pyrite-type lead dioxide, O vacancy hopping, path: the easiest by r²SCAN on a learned potential's paths => migration barrier Em 0.35 eV
tetragonal LaAu4Al4 [P42/nmc, No. 137] by r²SCAN => maximum ρλ over the transport axes 27.2 ×10⁻¹⁶ Ω m²
monoclinic Ca2AgP [P21/m, No. 11] by HSE => theoretical smallest direct gap 0.82 eV, theoretical Eg (with SOC) 0.38 eV
rhombohedral GaAl(BO3)2 [R-3, No. 148] by r²SCAN => energy offset between the first and second valence bands 0.00 eV
TiSi2(010) [Fddd] covered by η′-Cu6Sn5(110) by r²SCAN+rVV10 => W_sep 2.31 J m-2, minimum interfacial distance 2.26 Å, ΔΦ (Cu6Sn5 relative to TiSi2) -0.0319 eV
ThCr2Si2-type SrCo2P2 [I4/mmm], (103) surface, ending in Co over P by r²SCAN => electron work function 3.65 eV
tetragonal Ag2MgSiO4 [I-4, No. 82], external pressure of 4 GPa by TASK => theoretical minimum direct band gap 2.300 eV
triclinic C15H12N4O4S [P-1, No. 2] by r²SCAN+rVV10 => NN C–C separation 1.37 Å, C–S nearest-neighbor distance 1.73 Å
orthorhombic HoAlGe [Cmcm, No. 63] by r²SCAN => Ge 4p orbital occupancy per atom 3.0, germanium 4p band centre (filled states only, Fermi level at zero) -3.02 eV
rhombohedral cobalt metastannate [R-3, No. 148], at a temperature of 600 K by r²SCAN+U => cubic force at classical thermal amplitudes (% of harmonic) 20, 100 × τ_4ph⁻¹/τ_total⁻¹ for heat-carrying modes 10, percentage of lattice thermal conductivity from wave-like tunnelling 9
Y2Se3 [Fddd] by strained cells' stresses (r²SCAN+rVV10) => longitudinal elastic constant supplied to AMSET 85 GPa
monoclinic Ca3Mg7Sn4 [C2/m, No. 12] by r²SCAN => N_3d(EF) of Ca in states/(eV·Ca atom) 0.32, N_5s(EF) of Sn in states/(eV·Sn atom) 0.027, N_5p(EF) of Sn in states/(eV·Sn atom) 0.43
SrPtBi3 [Pmn21] by r²SCAN+rVV10 => mean net atomic charge of Sr from Bader analysis 1.41 e, mean net atomic charge of Pt from Bader analysis -1.04 e, mean net atomic charge of Bi from Bader analysis -0.12 e
K4ScNp3S8 [R-3m] by r²SCAN+rVV10 => volume magnetization μ0M 0.34 T
hexagonal VNiGa [P-6m2, No. 187] by MACE-MPA-0 (machine-learned potential) => average volume per atom 12.7 Å³ per atom
rhombohedral Cs2Co3CrF12 [R-3m, No. 166] by HSE => max abs(m) in Co atomic spheres 2.91 Bohr magnetons, max abs(m) in Cr atomic spheres 2.42 Bohr magnetons, max abs(m) in F atomic spheres 0.11 Bohr magnetons